Computed values

GaN6Sc4Y (C2) | GGA-PBE | cell volume V: 284.1 Å³ | number of formula units Z: 2
AgSeO2F (P21/m) | HSE06 | cell volume V: 169.0 Å³ | number of formula units Z: 2
Ca2TiSnO6 (I4/m) | LDA | cell volume V: 229.7 Å³ | number of formula units Z: 2
BCu2GaSeTe3 (P1) | GGA-PBEsol | cell volume V: 180.4 Å³ | number of formula units Z: 1 | volume per atom: 22.56 Å³
PbSTeZn (R3m) | PET-OMAD-S (machine-learned potential) | cell volume V (hexagonal axes, Z = 3): 286.0 Å³
In2Ga2PSb3 (P3m1) | r²SCAN | cell volume V: 238.3 Å³ | number of formula units Z: 1
zinc-blende GaAs (F-43m) | r2SCAN+rVV10 | cell volume V: 180.0 Å³ | number of atoms in the cell: 8
GdPd (Cmcm) | r²SCAN | cell volume V: 182.8 Å³ | number of formula units Z: 4
In2LaN4Sc (Cmmm) | HSE06 | cell volume V: 218.2 Å³ | number of formula units Z: 2 | volume per atom: 13.64 Å³
Mo3Rh (Pm-3n) | LAK | cell volume V: 127.1 Å³ | number of atoms in the cell: 8
Ge3Nb2Si3Ti (C2) | r2SCAN+SOC | cell volume V: 273.4 Å³ | number of atoms in the cell: 18 | volume per atom: 15.19 Å³
Be4Ge4Hf3Ta (P-3m1) | r²SCAN | cell volume V (Z = 1): 171.7 Å³ | volume per atom: 14.31 Å³
O6TiZr2 (P-3m1) | MACE-MPA-0 (machine-learned potential) | cell volume V (Z = 1): 97.00 Å³ | volume per atom: 10.78 Å³
Pd2RhSc5 (Pbam) | r²SCAN | cell volume V (Z = 2): 310.1 Å³
In2O6SiSn (P31m) | MACE-MPA-0 (machine-learned potential) | cell volume V: 164.0 Å³ | number of formula units Z: 1
PdNi3Si4 (Pm) | GGA-PBEsol | cell volume V: 100.2 Å³ | number of atoms in the cell: 8
HfNTiZn (Cmcm) | GGA-PBEsol | cell volume V (16 atoms): 214.2 Å³
O8ReRu2W (Pnn2) | r²SCAN | cell volume V: 250.6 Å³ | number of formula units Z: 2
C2CdMgSc6 (Fm-3m) | GGA-PBEsol | cell volume V (40 atoms): 748.4 Å³
CsRb2Ag3P2 (R-3m) | HSE06 | cell volume V (hexagonal axes, 24 atoms): 723.4 Å³
Y2RuZn (P4/mmm) | OFR2 | cell volume V (4 atoms): 82.51 Å³
Mn4CoGa (Pmn21) | r²SCAN | cell volume V: 162.7 Å³ | number of formula units Z: 2 | volume per atom: 13.56 Å³
Na3LuF6 (R3) | WC | cell volume V (hexagonal axes, Z = 3): 440.5 Å³ | volume per atom: 14.68 Å³
CuLa2PdSb4 (P-4m2) | GGA-PBEsol | cell volume V: 195.2 Å³ | number of formula units Z: 1
Zr2PdPt3Si4 (C222) | GGA-PBEsol | cell volume V (20 atoms): 314.7 Å³
wurtzite indium phosphide (P6_3mc) | GGA-PBE | cell volume V: 105.8 Å³ | number of formula units Z: 2
HfTiAg2 (P4mm) | OFR2 | cell volume V (4 atoms): 70.69 Å³
CdMnSe2 (P3m1) | GGA-PBEsol | cell volume V: 105.2 Å³ | number of formula units Z: 1
CdCu8MgTa2 (P-4m2) | GGA-PBEsol | cell volume V: 161.4 Å³ | number of atoms in the cell: 12
Li5Cu2O7(O2)3 (P1) | GGA-PBE | cell volume V (40 atoms): 436.4 Å³
Ag12BiSbSn2 (I4/mmm) | GGA-PBEsol | cell volume V (32 atoms): 595.8 Å³ | volume per atom: 18.62 Å³
β-FeB (Pnma) | r²SCAN | cell volume V (Z = 4): 64.96 Å³